First-principles data

compound & space group & case & functional & remark & result \\
\hline
InSCl & Pmmn & - & r2SCAN+rVV10 & - & density ρ 4.23 g cm⁻³; decomposition energy ΔE$_d$ (compound minus competing phases) 15 meV per atom; cohesive energy per atom 3.41 eV atom⁻¹ \\
TaScP$_2$ & P4/mmm & - & OFR2 & - & atomic volume 17 Å^3/atom \\
Nb2RhAu & P4/mmm & - & r2SCAN & - & hyperbolic bandwidth 0.00 eV; mean interband ε″ (800–2500 nm) 44 \\
BaNb7O9 & P4/mmm & Cd substituting for Nb (site 3 of 3), 7.14% Cd & r2SCAN & - & mean density of states in a window of roughly ±0.4 eV centred on E$_F$ 0.276 states/eV per atom \\
zinc molybdate & I4$_1$/a & at 8 GPa & r2SCAN & - & min. optical phonon freq. at Γ (imag. as negative) -35.32 cm-1 \\
ZrBa$_2$SeS$_3$ & Immm & - & r2SCAN+rVV10 & - & Pugh's ratio B/G 2.03; speed of longitudinal sound waves 4.69 km s⁻¹; transverse sound velocity 2.56 km s⁻¹; average sound speed v$_{avg}$ 2.85 km s⁻¹; characteristic Debye temperature Θ 277 K; minimum lattice thermal conductivity κ$_{min}$ 0.58 W/(m·K) \\
film of Ni$_3$B on O-terminated diamond(111) & - & - & r2SCAN with HSE06 band edges & this method failed its lab check & Φ$_{Bn}$ 3.10 eV; Φ$_{Bp}$ 2.20 eV \\
Bi$_2$Sb$_2$S$_3$Te$_3$ & R$\bar{3}$m & +2.25% shear strain between [1-100] and [0001] & rVV10 & - & min. optical phonon freq. at Γ (imag. as negative) 15.63 cm-1 \\